{"compound": "tetragonal HfAg", "space_group": "P4/nmm, tetragonal", "method": "r2SCAN", "volume of the unit cell (4 atoms) [Å³]": 78.84}
{"compound": "tetragonal NiTaF₆", "space_group": "I4/mmm, tetragonal", "method": "PBEsol+U", "volume of the unit cell (16 atoms) [Å³]": 280.9}
{"compound": "orthorhombic ordered W₀.₅Mo₀.₅Si₂", "space_group": "Cmmm, orthorhombic", "method": "PBE", "cell volume [Å³]": 163.6, "number of atoms in the cell": 12}
{"compound": "cubic SrSnO₃", "method": "TPSS", "unit cell volume (5 atoms) [Å³]": 68.31}
{"compound": "LiZnBS3", "space_group": "Cc", "method": "r2SCAN", "unit cell volume (24 atoms) [Å³]": 434.6}
{"compound": "orthorhombic TiNi₂", "space_group": "Fmmm, orthorhombic", "method": "PBEsol", "volume of the conventional unit cell (Z = 4) [Å³]": 143.8}
{"compound": "La2Rh2In", "space_group": "C2/c", "method": "r2SCAN", "unit cell volume (20 atoms) [Å³]": 472.0, "volume per atom [Å³]": 23.60}
{"compound": "O3-NaTiO₂", "method": "r2SCAN", "unit cell volume (hexagonal axes) [Å³]": 127.4, "number of atoms in the cell": 12}
{"compound": "cubic CsGeCl3", "space_group": "Pm-3m", "method": "r2SCAN+rVV10", "unit cell volume [Å³]": 143.5, "number of formula units Z": 1}
{"compound": "cubic Sr₂Ir", "space_group": "Fm3̄m, cubic", "method": "HSE12s+SOC", "unit-cell volume [Å³]": 380.8, "number of atoms in the cell": 12}
{"compound": "orthorhombic Ac₂MgO₄", "space_group": "Cmce, orthorhombic", "method": "HSE06", "volume of the unit cell [Å³]": 409.1, "number of formula units Z": 4}
{"compound": "monoclinic NiPd₄Au₆", "space_group": "C2/m, monoclinic", "method": "PBEsol", "unit cell volume (Z = 2) [Å³]": 341.2}
{"compound": "tetragonal CaBiO₂I", "space_group": "I4mm, tetragonal", "method": "AM05", "unit-cell volume [Å³]": 212.5, "number of atoms in the cell": 10}
{"compound": "HfSnSe4", "space_group": "P-3m1", "method": "r2SCAN+D3(BJ)", "unit cell volume (6 atoms) [Å³]": 154.4}
{"compound": "tetragonal NbTe₄", "space_group": "P4/mcc, tetragonal", "method": "r2SCAN+rVV10", "unit cell volume [Å³]": 294.4, "number of atoms in the cell": 10}
{"compound": "α-V2O5", "space_group": "Pmmn", "method": "PBEsol", "unit cell volume (14 atoms) [Å³]": 178.2}
{"compound": "monoclinic Sc₂GaN₃", "space_group": "C2/m, monoclinic", "method": "PET-MAD-S 1.6 (machine-learned potential)", "volume of the conventional unit cell (Z = 4) [Å³]": 258.4, "volume per atom [Å³]": 10.77}
{"compound": "monoclinic Fe₅Ga", "space_group": "C2/m, monoclinic", "method": "MACE-MPA-0 (machine-learned potential)", "volume of the unit cell [Å³]": 146.2, "number of formula units Z": 2, "volume per atom [Å³]": 12.19}
{"compound": "MgCu2SiSe3Te", "space_group": "Cm", "method": "r2SCAN+SOC", "cell volume (Z = 2) [Å³]": 372.9}
{"compound": "HfSn2GeO8", "space_group": "Cm", "method": "vdW-DF2", "unit cell volume (Z = 2) [Å³]": 347.6}
{"compound": "hexagonal Zn₅Ga", "space_group": "P6̄m2, hexagonal", "method": "PBEsol", "volume of the unit cell (6 atoms) [Å³]": 88.28}
{"compound": "D022 TaAl₃", "method": "EAM (force field)", "unit-cell volume [Å³]": 134.7, "number of atoms in the cell": 8}
{"compound": "tetragonal Ti₅Rh₃", "space_group": "P4/mmm, tetragonal", "method": "r2SCAN", "unit cell volume (8 atoms) [Å³]": 121.0}
{"compound": "rhombohedral Ge₄SiC₃", "space_group": "R3m, rhombohedral", "method": "PBEsol", "volume of the unit cell (hexagonal axes, Z = 3) [Å³]": 354.4}